Simulation summary

Compound  Symmetry  Functional  Result
anti-Ruddlesden-Popper Sr4P2O  #139  PBE+D3  cell volume 370.6 Å³; number of formula units Z 2; volume per atom 26.47 Å³
Zr2PdZn11Ba12S28  #42  HSEsol  cell volume 5128 Å³; number of atoms in the cell 216; volume per atom 23.74 Å³
Ag3IrBr2Cl6  C2/m  r2SCAN+rVV10  cell volume 557.5 Å³; number of atoms in the cell 24; volume per atom 23.23 Å³
Nb3Ag2O7F3  #9  r2SCAN+rVV10  cell volume 804.6 Å³; number of formula units Z 4
Cd2I3Cl  #166  SevenNet-l3i5+D3(BJ) (machine-learned potential)  cell volume (hexagonal axes) 1210 Å³; number of formula units Z 6
Mg3BN3  #194  PBEsol  cell volume (14 atoms) 173.6 Å³
K3HF2  #164  MS0  cell volume 120.5 Å³; number of atoms in the cell 6; volume per atom 20.08 Å³
RhCuRb2Br6  #225  HSEsol  cell volume 1068 Å³; number of atoms in the cell 40; volume per atom 26.69 Å³
MgAgYTe3  #11  r2SCAN+rVV10  cell volume (12 atoms) 325.6 Å³
NaCsS  #194  r2SCAN  cell volume (Z = 2) 194.0 Å³; volume per atom 32.34 Å³
BiCu2LaO2Te2  #99  PBEsol  cell volume (8 atoms) 154.8 Å³; volume per atom 19.35 Å³
Ti2ZrBa3O9  #99  PET-OMAD-S (machine-learned potential)  cell volume (Z = 1) 199.6 Å³; volume per atom 13.31 Å³
BaSiSe3  #12  r2SCANh  cell volume 582.0 Å³; number of atoms in the cell 20
ZnCa2N2  #139  SevenNet-l3i5 (machine-learned potential)  cell volume (10 atoms) 163.5 Å³; volume per atom 16.35 Å³
TiZr2S3Se3  #156  rVV10  cell volume (Z = 1) 210.8 Å³
PbCa2Rb3F9  #164  r2SCAN  cell volume (Z = 1) 285.2 Å³